Computed values

| Formula | Symmetry | Theory | Remark | Result | expt. |
|---|---|---|---|---|---|
| GeO2 | C2/c | HSE06 hybrid DFT | - | calculated smallest direct gap 5.34 eV; calculated electronic band gap Eg with SOC included 5.19 eV | GeO2 (amorphous): optical gap = 5.6 eV (absorption edge, fused glass); GeO2 (rutile, P42/mnm): band gap = 4.68 eV |
| triclinic C18H14BrNO2 | P-1 | r²SCAN+rVV10 | - | calculated smallest direct gap 2.35 eV | - |
| Sn2Sb2Se5 | P-3m1 | HSE06+D3 | - | calculated smallest direct gap 0.27 eV; calculated electronic band gap Eg with SOC included 0.20 eV; density ρ 6.27 g/cc; decomposition energy ΔEd (compound minus competing phases) 35 meV atom⁻¹ | - |
| tetragonal MnRb3F7 | P4/mbm | HSE06 hybrid DFT | - | calculated smallest direct gap 4.16 eV | - |
| AlSe | R3m | HSE06 hybrid DFT | - | calculated smallest direct gap 2.94 eV | - |
| monoclinic BaGeO3 | C2/c | HSE06 hybrid DFT | - | calculated smallest direct gap 5.28 eV; calculated electronic band gap Eg with SOC included 5.16 eV | - |
| K3Rh3NpS8 | R-3m | r2SCAN meta-GGA | - | calculated smallest direct gap 0.82 eV; calculated electronic band gap Eg with SOC included 0.85 eV | - |
| tetragonal VNdO4 | I41/amd | B3LYP | 4f levels left out | calculated smallest direct gap 4.81 eV | optical gap = 3.72 eV (zircon, single crystal, 298 K, direct, from Urbach-edge fit, optical absorption) |